Simulation summary

Calculations on B₄PAsSb₂ [R3m, rhombohedral] with PET-OMat-S+D3(BJ) (machine-learned potential) yield a lowest zone-center optical phonon frequency (negative if imaginary) of 80.63 cm-1, an average lattice thermal conductivity at 300 K of 121.8 W/m-K, a lattice thermal conductivity κ⊥ (normal to c) at 300 K of 148.2 W/m-K, a lattice thermal conductivity in the c direction at 300 K of 68.95 W/m-K and an average lattice thermal conductivity of the isotopically pure crystal at 300 K of 138.3 W/m-K.

With DFT-PBEsol, we obtain for TiCoPtGa [I-4m2] (at 2 GPa) a lowest zone-center optical phonon frequency (negative if imaginary) of 133.2 cm-1.

With DFT-r2SCAN, we obtain for gurimite (Ba₃V₂O₈) (pressure: 8 GPa) a lowest zone-center optical phonon frequency (negative if imaginary) of 55.37 cm-1, a mean high-frequency relative permittivity of 3.874, a polarization-averaged long-wavelength refractive index of 1.968 and a birefringence n∥ − n⊥ relative to the optic axis of 0.014.

With PET-OMAD-S (machine-learned potential), we obtain for Rb₃AuI₂ [Immm, orthorhombic] a lowest zone-center optical phonon frequency (negative if imaginary) of 30.38 cm-1.

Calculations on Ga₂TaAsO₈ [Cmmm, orthorhombic] (-1.2% (010) biaxial strain) with DFT-PBEsol yield a lowest zone-center optical phonon frequency (negative if imaginary) of -87.28 cm-1, a mean high-frequency relative permittivity of 4.974 and a polarization-averaged long-wavelength refractive index of 2.230.

Calculations on Zn2Al [Cmmm] with PET-MAD-S 1.6 (machine-learned potential) yield a lowest zone-center optical phonon frequency (negative if imaginary) of 93.95 cm-1.

With DFT-r2SCAN, we obtain for Ti4Pt3Cu [Pmmm] a lowest zone-center optical phonon frequency (negative if imaginary) of 32.09 cm-1.

Calculations on Sn2Si3 [R-3m] with DFT-PBEsol yield a lowest zone-center optical phonon frequency (negative if imaginary) of 40.78 cm-1, an average lattice thermal conductivity at 300 K of 29.08 W/m-K, a lattice thermal conductivity κ⊥ (normal to c) at 300 K of 32.91 W/m-K, a lattice thermal conductivity in the c direction at 300 K of 21.41 W/m-K and an average lattice thermal conductivity of the isotopically pure crystal at 300 K of 32.19 W/m-K.

With MACE-MPA-0 (machine-learned potential), we obtain for Ti₂VSi₂ [P4/mbm, tetragonal] (+0.5% axial strain in the [110] direction) a lowest zone-center optical phonon frequency (negative if imaginary) of 120.4 cm-1.

With DFT-PBEsol, we obtain for CaHgI₂ [R-3m, rhombohedral] (+4.5% (11-20) biaxial strain) a lowest zone-center optical phonon frequency (negative if imaginary) of 10.17 cm-1, a mean high-frequency relative permittivity of 3.807 and a polarization-averaged long-wavelength refractive index of 1.951.

With DFT-PBEsol, we obtain for Sc2PtGa3 [P3m1] a lowest zone-center optical phonon frequency (negative if imaginary) of 98.26 cm-1.

With SevenNet-l3i5 (machine-learned potential), we obtain for rhombohedral perovskite KNbO₃ a lowest zone-center optical phonon frequency (negative if imaginary) of 165.5 cm-1.

Calculations on D03 Fe₃Ga [Fm-3m, cubic] (pressure: 4 GPa) with PET-OMat-S (machine-learned potential) yield a lowest zone-center optical phonon frequency (negative if imaginary) of 215.5 cm-1.

With PET-MAD-S 1.6 (machine-learned potential), we obtain for beta-HfMo2O8 [C2/c] (+2% biaxial strain in the (001) plane, other dimensions held) a lowest zone-center optical phonon frequency (negative if imaginary) of 71.46 cm-1.

With CHGNet 0.3.0 (machine-learned potential), we obtain for NaIrF₆ [R-3, rhombohedral] a lowest zone-center optical phonon frequency (negative if imaginary) of 58.46 cm-1.

Calculations on TaNb₅C₃ [R3, rhombohedral] with DFT-PBEsol yield a lowest zone-center optical phonon frequency (negative if imaginary) of 147.9 cm-1, a ρab (phonon-limited, 300 K) of 34.19 uOhm cm, a phonon-limited electrical resistivity ρc at 300 K of 30.44 uOhm cm, a total EPC strength λ of 0.329 and a 300 K electron mean free path of 8.396 nm.